Task: estimate the PBEsol result for LaPdAuAg (11-20) [R3m] (4.6 Å film).
Answer: density of states within about 0.2 eV of the Fermi level 0.453 states/eV per atom

Task: estimate the HSE06 result for holes in TbS2 [P21/c].
Answer: Seebeck coefficient at 300 K (doping 1e+18 per cm³) 576 μV/K, Seebeck coefficient at 300 K (doping 1e+19 per cm³) 378 μV/K, Seebeck coefficient at 300 K (doping 1e+20 per cm³) 186 μV/K and Seebeck coefficient at 300 K (doping 1e+21 per cm³) 32 μV/K

Task: estimate the r2SCAN+U result for NiTiO3 [P1].
Answer: energy above hull 17 meV/atom and density 5.06 g/cm³
Measurements on NiTiO3 (R-3) find a density of 5.097 g/cm³.

Task: estimate the HSE06 result for RbCuWS4 [P21/m].
Answer: computed band gap 2.2 eV

Task: estimate the r2SCAN+rVV10 result for Ca4BiAs2 [I-42d].
Answer: states at the Fermi level 0.68 per eV per atom

Task: estimate the r2SCAN result for LaNi2Si2N [I4/mmm].
Answer: mean interband ε2 from 800 to 2500 nm 22

Task: estimate the SevenNet-l3i5 (machine-learned potential) result for neutral interstitial carbon in Pd4Bi3 [I4/mmm] (35-atom cell, Pd-rich).
Answer: defect formation energy 3.4 eV

Q: What does HSE06 give for W2RhCo [I4/mmm]?
A: The lowest optical phonon at the zone centre (negative if imaginary) is 149.5 cm⁻¹.

Task: estimate the r2SCAN+rVV10+SOC result for Cu3Cd [Pm-3m] (on the lattice of Au3Cd).
Answer: computed band gap 0.0 eV

Task: estimate the r2SCAN result for YRh6Si4 [P-6m2].
Answer: electrons per atom (filled shells, Y 4d) 2.0, band centre from the Fermi level (filled shells, Y 4d) -3.03 eV, electrons per atom (filled shells, Rh 4d) 8.4, band centre from the Fermi level (filled shells, Rh 4d) -3.06 eV, electrons per atom (filled shells, Si 3p) 2.7 and band centre from the Fermi level (filled shells, Si 3p) -4.37 eV

Task: estimate the HSE06 result for Mn2Ta2O7 [C2/m].
Answer: computed band gap 4.2 eV

Q: What does r2SCAN give for YAl2 [P63/mmc]?
A: The interband ε2 (0.5 eV) is 72, the interband ε2 (0.75 eV) is 42, the interband ε2 (1 eV) is 33, the interband ε2 (1.25 eV) is 26, the interband ε2 (1.5 eV) is 20 and the interband ε2 (2 eV) is 28.